Calculated properties

CsKPtP2 (Cmcm) was studied in r2SCAN+rVV10, where its ΔE_f equals -0.69 eV/atom.
Within PW91, BiScInN3 (I4mm) (remark: doubtful: it includes the strain energy of another functional's geometry) is found to have a ΔE_f of -0.36 eV/atom.
Within rev-vdW-DF2, TiVSiGe (Cmm2) (remark: doubtful: it includes the strain energy of another functional's geometry) is found to have a ΔE_f of -0.34 eV/atom.
HfSiC2 (P-4m2) was studied in LDA, where its ΔE_f equals 0.01 eV/atom.
Ti3Nb2Ge3 (P63/mcm) was studied in r2SCAN, where its ΔE_f equals -0.64 eV/atom.
Within r2SCAN, calcium metastannate (CaSnO3) (Imma) is found to have a ΔE_f of -2.47 eV/atom.
HoCuAgIn (F-43m) was studied in r2SCAN, where its ΔE_f equals -0.37 eV/atom.
Within r2SCAN, Cs2CaMoF6 (Fm-3m) is found to have a ΔE_f of -2.96 eV/atom.
Within r2SCAN, AgPbF6 (P-1) is found to have a ΔE_f of -1.78 eV/atom.
Within r2SCAN+rVV10, Ba2SnTe3 (Imm2) is found to have a ΔE_f of -1.45 eV/atom.
Within r2SCAN, Zr2RuCd (Fm-3m) is found to have a ΔE_f of -0.24 eV/atom.
Ga3LuO6 (Cm) was studied in PBE, where its ΔE_f equals -2.17 eV/atom.